DFT results

Calculations on Li₂Se(111) deposited on NiBr₂(0001) with r2SCAN+rVV10 yield a separation work of 0.231 J m-2, a shortest nearest-neighbor distance across the interface of 2.92 Å and a dipole-induced potential shift at the interface of -0.345 eV.
Calculations on GaAs(111)B deposited on RbErS₂(0001) with r2SCAN+rVV10 yield a separation work of 0.605 J m-2, a shortest nearest-neighbor distance across the interface of 2.23 Å and a dipole-induced potential shift at the interface of 4.88 eV.
Calculations on NiB(010) deposited on Ni₃S₂(10-11) with r2SCAN+rVV10 yield a separation work of 1.87 J m-2, a shortest nearest-neighbor distance across the interface of 2.07 Å and a work function of the film minus that of the substrate of 0.50 eV.
Calculations on BaSe₃(100) deposited on Al₄C₃(0001) with r2SCAN+rVV10 yield a separation work of 0.49 J m-2, a shortest nearest-neighbor distance across the interface of 2.54 Å and a dipole-induced potential shift at the interface of 0.24 eV.
Calculations on SrMg(110) deposited on BaS(100) with r2SCAN+rVV10 (remark: this method failed a lab check: work of separation) yield a separation work of 0.508 J m-2.
With r2SCAN+rVV10, we obtain for GdScO₃(110) deposited on SiS₂(100) a separation work of 0.475 J m-2, a shortest nearest-neighbor distance across the interface of 2.79 Å and a dipole-induced potential shift at the interface of 0.0817 eV.
With r2SCAN+rVV10, we obtain for 4H SiC(11-20) deposited on monoclinic BiVO₄(010) a separation work of 2.64 J m-2, a shortest nearest-neighbor distance across the interface of 1.65 Å and a dipole-induced potential shift at the interface of -0.0961 eV.
With r2SCAN+rVV10, we obtain for the thortveitite-type Sc₂Si₂O₇(110)/Ir(001) interface (remark: this method failed a lab check: a work of adhesion's change between two substrates) an ideal work of separation (W_sep) of 1.24 J m-2, an effective work of adhesion min(W_sep, 2γ_metal) of 1.24 J m-2 and a wetting angle of 131 °.
With r2SCAN+rVV10, we obtain for Fm-3m HfN(100) on Pm-3m TmTl(100) a separation work of 2.58 J m-2, a shortest nearest-neighbor distance across the interface of 2.36 Å and a work function of the film minus that of the substrate of -1.30 eV.
Calculations on MgCl₂(0001) deposited on Sb₂Te₃(0001) with r2SCAN+rVV10 yield a separation work of 0.172 J m-2, a shortest nearest-neighbor distance across the interface of 3.72 Å and a dipole-induced potential shift at the interface of -0.0367 eV.
Calculations on YPd₃(100) deposited on RuSe₂(100) with r2SCAN+rVV10 (remark: this method failed a lab check: work of separation) yield a separation work of 2.24 J m-2.
Calculations on rhombohedral MoS₂(0001) deposited on Ge₂As₂Te₅(0001) with r2SCAN+rVV10 yield a separation work of 0.299 J m-2, a shortest nearest-neighbor distance across the interface of 3.56 Å and a dipole-induced potential shift at the interface of 0.163 eV.
With r2SCAN+rVV10, we obtain for Fm-3m BaO(100) on R-3m Al4C3(0001) a separation work of 0.966 J m-2, a shortest nearest-neighbor distance across the interface of 1.91 Å and a dipole-induced potential shift at the interface of -2.07 eV.
Calculations on the TaN-terminated TaN(0001) (ε-TaN type)/Ir(111) interface with r2SCAN+rVV10 (remark: this method failed its lab check) yield an ideal work of separation (W_sep) of 2.62 J m-2, an effective work of adhesion min(W_sep, 2γ_metal) of 2.62 J m-2 and a wetting angle of 96 °.
With r2SCAN+rVV10, we obtain for Fm-3m LiF(100) on P-3m1 Ho2O2Se(0001) a separation work of 0.534 J m-2, a shortest nearest-neighbor distance across the interface of 2.04 Å and a dipole-induced potential shift at the interface of -1.04 eV.
With r2SCAN+rVV10, we obtain for Ta₂C(0001) deposited on ThNiSn(110) (remark: this method failed a lab check: work of separation) a separation work of 3.49 J m-2.
Calculations on Cr₃C₂(001) deposited on LaMg(100) with r2SCAN+rVV10 yield a separation work of 2.73 J m-2, a shortest nearest-neighbor distance across the interface of 2.57 Å and a work function of the film minus that of the substrate of 2.18 eV.
Calculations on Te₂O₅(001) deposited on BeO(0001)A with r2SCAN+rVV10 yield a separation work of 1.64 J m-2, a shortest nearest-neighbor distance across the interface of 1.53 Å and a dipole-induced potential shift at the interface of 1.35 eV.
With r2SCAN+rVV10, we obtain for Ir(110) deposited on La₂Hf₂O₇(110) (remark: this method failed a lab check: work of separation) a separation work of 1.49 J m-2.
Calculations on Fm-3m Au(100) on P21/c NdS2(100) with r2SCAN+rVV10 (remark: this method failed a lab check: work of separation) yield a separation work of 1.10 J m-2.
Calculations on cubic ZnS(110) deposited on cubic GaN(110) with r2SCAN+rVV10 yield a separation work of 0.93 J m-2, a shortest nearest-neighbor distance across the interface of 2.03 Å and a dipole-induced potential shift at the interface of 0.45 eV.
With r2SCAN+rVV10, we obtain for R32 Ni3S2(01-12) on Pca21 HfO2(110) (remark: this method failed a lab check: work of separation) a separation work of 1.15 J m-2.
Calculations on Ag₃PS₄(010) deposited on SrMg₂N₂(0001) with r2SCAN+rVV10 yield a separation work of 0.97 J m-2, a shortest nearest-neighbor distance across the interface of 2.33 Å and a dipole-induced potential shift at the interface of 1.86 eV.
Calculations on P-4m2 AlInP2(112) [zincblende (110)] on Ia-3 In2O3(110) with r2SCAN+rVV10 yield a separation work of 1.31 J m-2, a shortest nearest-neighbor distance across the interface of 1.62 Å and a dipole-induced potential shift at the interface of 0.36 eV.